First-principles data

* HfTh₂O₃I₆ (Cm): r2SCAN+D3(BJ) cell volume V (Z = 2) 654.9 Å³